ScBa2F8 (space group C2/m) | DFT (r2SCAN) | energy above hull: 111 meV/atom | cohesive energy: 5.15 eV/atom | density: 4.72 g/cm³
SnBrCl (space group Pnma), mobile holes (h⁺) | HSE06 with spin–orbit coupling | highest power factor over relaxation time (300 K): 20 ×10¹⁰ W/(m K² s) | highest power factor over relaxation time (600 K): 38 ×10¹⁰ W/(m K² s) | highest power factor over relaxation time (900 K): 47 ×10¹⁰ W/(m K² s)
SrSeO4 (space group P21/c) | LAK | computed widest gap near the Fermi level: 4.887 eV | computed gap between filled and empty levels: 4.887 eV
InRuSc (space group I4mm) | DFT (r2SCAN) | shear modulus: 68.4 GPa | Young's modulus: 174 GPa | Poisson ratio: 0.27 | density: 7.99 g/cm³ | hydrostatic bulk modulus: 123 GPa | universal anisotropy index: 0.74
TlAgPaTe3 (space group Cmcm) | r2SCAN+rVV10 | energy above hull: 0.0 meV/atom | cohesive energy: 4.01 eV/atom | density: 8.01 g/cm³ | formation energy with spin-orbit coupling: -0.668 eV/atom
Ac2Au3Al4Ge (space group P-4m2) | DFT (r2SCAN) | states at the Fermi level per eV per atom of its element (Ac 6d): 0.59 | states at the Fermi level per eV per atom of its element (Ac 5f): 0.098 | states at the Fermi level per eV per atom of its element (Au 5d): 0.074 | states at the Fermi level per eV per atom of its element (Al 3p): 0.31 | states at the Fermi level per eV per atom of its element (Ge 4s): 0.047 | states at the Fermi level per eV per atom of its element (Ge 4p): 0.22
CaAlSiO4F (space group C2/c) | DFT (r2SCAN) | energy above hull: 0.0 meV/atom | cohesive energy: 6.26 eV/atom | density: 3.44 g/cm³
Ti6BaO12 (space group P-1) | r2SCAN+U | elastic constant (C11): 206 GPa | elastic constant (C12): 94.4 GPa | elastic constant (C13): 114 GPa | elastic constant (C22): 243 GPa | elastic constant (C23): 105 GPa | elastic constant (C33): 222 GPa
NiAuRb2F6 (space group Fm-3m) | DFT (r2SCAN) | density of states within about 0.2 eV of the Fermi level: 0.165 states/eV per atom | spin polarisation near the Fermi level: 100 % | largest spin moment on one atom: 1.492 μB
MnYbFrSe3 (space group Cmcm) | r2SCAN+rVV10 | site moments (Yb): -0.56 μB | site moments (Mn): 4.08 μB
Co4EuP3 (space group P4/mmm), -1% biaxial strain in the (001) plane | SevenNet-l3i5 (machine-learned potential) | volume: 14 Å³/atom
CsRb2CdH5 (space group I4/mcm) | DFT (r2SCAN) | mean electron mass: 0.64 m_e
AuTbSrTe3 (space group Cmcm) | hybrid DFT (HSE06) (remark: 4f levels left out) | computed band gap: 1.2 eV
MnPbNaCl6 (space group C2) | r2SCAN+U+rVV10 shifted to the HSE06 gap | refractive index at 589 nm (along c): 1.43 | refractive index at 589 nm (along b): 1.74 | refractive index at 589 nm (perpendicular to the bc plane): 1.85
Ru2Y3Si4 (space group C2/m) | DFT (r2SCAN) | mean Bader basin volume (Y): 15.2 Å³ | mean Bader basin volume (Ru): 21.7 Å³ | mean Bader basin volume (Si): 19.9 Å³
Sn3Ti2Zr3 (space group P63/mcm) | DFT (r2SCAN) | unscreened plasma energy of free electrons: 2.28 eV | least unscreened plasma energy over polarisations: 1.97 eV | lowest plasmon: 16.10 eV | sunlight absorbed by an opaque piece: 48 % | daylight through a 10 nm film: 25 % | width of hyperbolic range: 0.00 eV